Calculated properties

When TiSn₅O₃ in P2₁ is calculated with r²SCAN, the magnetic moment is 0.00 μB per atom.

We ran r2SCAN+U on Cu2Ti5O11 in C2/m and found that its magnetic moment is 0.00 μB per atom.

We ran HSE06+D3 on SrPb₇Ti₁₂O₃₂ in Cm and found that its magnetic moment is 0.00 μB per atom.

When CoTe2 in Pa-3 is calculated with r²SCAN, the magnetic moment is 0.32 μB per atom.

We ran r²SCAN on C₁₄H₂₄N₂NiO₁₅P₄ in C2/c (P = 0.5 GPa) and found that its magnetic moment is 0.03 μB per atom.

When Ca₂CuNiN₂ in P4₂/mnm is calculated with r²SCAN, the magnetic moment is 0.17 μB per atom.

When Mo₃CrRh₄ in I4/mmm is calculated with r²SCAN, the magnetic moment is 0.00 μB per atom.

We ran LDA on Zn2Gd in Fd-3m (+2% uniaxial strain along [110]) and found that its magnetic moment is 0.00 μB per atom.

When TiIn₂Sn in Pmn2₁ is calculated with r²SCAN, the magnetic moment is 0.00 μB per atom.

We ran r2SCAN+rVV10 on W₇Mo₄Tc₂Pb in P4/nmm and found that its magnetic moment is 0.00 μB per atom.

When Ni2Pd6Ag in P-6m2 is calculated with r²SCAN, the magnetic moment is 0.00 μB per atom.

We ran HSE06 on Re₃Fe₂Ni₂ in Imm2 (P = 15 GPa) and found that its magnetic moment is 0.79 μB per atom.